{"compound": "GaAl4P5", "space_group": "R3m", "method": "HSE06", "calculated bandgap energy [eV]": 2.3}
{"compound": "SrPd3", "space_group": "No. 221", "method": "r2SCAN", "calculated bandgap energy [eV]": 0.0}